* lithium barium fluoride (#221): PET-MAD-S 1.6 (machine-learned potential) unit-cell volume (5 atoms) 63.15 Å³, volume per atom 12.63 Å³
* Na2TeI6 (#162): vdW-DF3-opt1 unit cell volume (9 atoms) 344.9 Å³
* IrNb3S6 (#182): DFT (r2SCAN) conventional cell volume 346.6 Å³, number of atoms in the cell 20
* ThSeF2 (#59): SevenNet-l3i5 (machine-learned potential) volume of the conventional unit cell 140.9 Å³, number of formula units Z 2, volume per atom 17.61 Å³
* 3R-silver indium oxide: SevenNet-l3i5 (machine-learned potential) unit cell volume (hexagonal axes) 185.5 Å³, number of formula units Z 3
* Sn5SSe3Te (#160): SG4 cell volume (hexagonal axes) 788.0 Å³, number of formula units Z 3, volume per atom 26.27 Å³
* PbAl2Te4 (I422): PET-OMat-S (machine-learned potential) unit cell volume (14 atoms) 466.3 Å³
* skutterudite LaPt4Ge12: DFT (r2SCAN) unit cell volume (34 atoms) 649.4 Å³, volume per atom 19.10 Å³